hexagonal close-packed Ba: theory against experiment

Heat capacity at 300 K
- calculated, DFT (PBEsol): 26.22 J/(K mol Ba)
- calculated, PET-OMAD-S (machine-learned potential): 25.14 J/(K mol Ba)
- expt.: 26.4 J/(mol K) (heat capacity, II, 298 K)